DFT results

crystal; symmetry; method; remark; result
Yb4Mg3H14; P-62m; r2SCAN + SOC; "The undoped crystal's own electrons and holes change the coefficient by 10 μV/K or more up to 10¹⁹ per cm³ at 300 K, up to 10²¹ at 600 K and up to 10²¹ at 900 K, and the second set's often at heavier doping and lower temperature too. Those values, of which some even have their sign reversed, hang on the gap, and on giving electrons and holes the same relaxation time. r2SCAN usually makes a gap too narrow. HSE06 gives these bands a gap of 1.83 eV; The holes are so heavy that they may hop rather than move in bands, which the calculation assumes"; "Seebeck coefficient S_a of the undoped material at 300 K -660 μV K⁻¹; Seebeck coefficient S_a of the undoped material at 600 K -349 μV K⁻¹; Seebeck coefficient S_a of the undoped material at 900 K -253 μV K⁻¹; undoped thermopower at 300 K with ∇T along c -668 μV K⁻¹; undoped thermopower at 600 K with ∇T along c -324 μV K⁻¹; undoped thermopower at 900 K with ∇T along c -218 μV K⁻¹"
CuNbO3; P21/c; HSE06 + SOC; -; intrinsic thermopower at 900 K -738 μV K⁻¹
AgVF6; C2/m; r2SCAN + SOC; The undoped crystal's own electrons and holes change the coefficient by 10 μV/K or more up to 10¹⁹ per cm³ at 900 K, and the second set's often at heavier doping and lower temperature too. Those values hang on the gap, and on giving electrons and holes the same relaxation time. r2SCAN usually makes a gap too narrow. HSE06 gives these bands a gap of 2.10 eV; "intrinsic thermopower at 600 K 724 μV K⁻¹; intrinsic thermopower at 900 K 526 μV K⁻¹"
AgInSeS; Cc; HSE06 + SOC; -; intrinsic thermopower at 900 K -499 μV K⁻¹
Y2RhSbO7; Imma; r2SCAN + SOC; -; "Seebeck coefficient S_a of the undoped material at 900 K 266 μV K⁻¹; thermopower S (undoped, b direction, 900 K) -477 μV K⁻¹; undoped thermopower at 900 K with ∇T along c -305 μV K⁻¹"
Ta2Rh2InSb; I-42d; r2SCAN + SOC; The undoped crystal's own electrons and holes change the coefficient by 10 μV/K or more up to 10¹⁹ per cm³ at 900 K, and the second set's often at heavier doping and lower temperature too. Those values hang on the gap, and on giving electrons and holes the same relaxation time. HSE06 gives these bands a gap of 1.21 eV; "intrinsic thermopower at 600 K -163 μV K⁻¹; intrinsic thermopower at 900 K -179 μV K⁻¹"
Ge3Te2Se; P-3m1; HSE06 + SOC; -; "intrinsic thermopower at 300 K 285 μV K⁻¹; intrinsic thermopower at 600 K 159 μV K⁻¹"